Calculations on MnRh4Sn2 (space group No. 166) with r2SCAN yield a mean Bader charge (Mn) of 0.88 e, a mean Bader charge (Rh) of -0.59 e and a mean Bader charge (Sn) of 0.73 e. With r2SCAN, we obtain for Sc2ZrC2 (space group No. 166) a mean Bader charge (Sc) of 1.24 e, a mean Bader charge (Zr) of 1.98 e and a mean Bader charge (C) of -2.23 e. With r2SCAN, we obtain for Ti5Ru6Sn (space group No. 71) a mean Bader charge (Ti) of 1.48 e, a mean Bader charge (Ru) of -1.29 e and a mean Bader charge (Sn) of 0.33 e. Calculations on Pd9In2Sb (space group No. 123) with r2SCAN yield a mean Bader charge (Pd) of -0.26 e, a mean Bader charge (In) of 0.84 e and a mean Bader charge (Sb) of 0.70 e.